| Compound | Symmetry | Functional | Result |
|---|---|---|---|
| Y5Ir4Si10 | P4/mbm, tetragonal | r²SCAN | unit cell volume (Z = 2) 677.9 Å³ |
| Tl2HfO3 | P21/m, monoclinic | r²SCAN | unit cell volume 250.8 Å³; number of formula units Z 2 |
| TlGa2Sb3 | I-4m2 | PET-OMat-S (machine-learned potential) | unit cell volume (12 atoms) 394.9 Å³ |
| Fe3PtNi2 | P3m1, trigonal | EAM (force field) | unit cell volume (Z = 1) 70.54 Å³; volume per atom 11.76 Å³ |
| VMo2Si2C5 | P3m1, trigonal | GGA-PBEsol | unit cell volume 114.0 Å³; number of atoms in the cell 10 |
| CsBa2Bi2O7 | I4mm, tetragonal | r²SCAN | unit cell volume 422.9 Å³; number of atoms in the cell 24; volume per atom 17.62 Å³ |
| NaSi2N3 | Cmc21, orthorhombic | GGA-PBEsol | unit cell volume 254.5 Å³; number of atoms in the cell 24; volume per atom 10.60 Å³ |
| Ti3NbCN3 | Pmm2, orthorhombic | r²SCAN | unit cell volume (8 atoms) 79.82 Å³ |